We ran rVV10 on BeS (beryllium sulphide) (space group P-3m1, no. 164) and found that its unit-cell volume (Z = 2) is 63.74 Å³.
We ran DFT (PBEsol) on SiGeO$_4$ (space group I-4, no. 82) and found that its unit-cell volume (12 atoms) is 185.6 Å³.
We ran r2SCAN meta-GGA on B-tantala and found that its unit-cell volume (Z = 4) is 335.2 Å³.
When Co$_2$CuAg (space group P3m1, no. 156) is calculated with DFT (PBE), the unit-cell volume is 52.10 Å³ and the number of formula units Z is 1.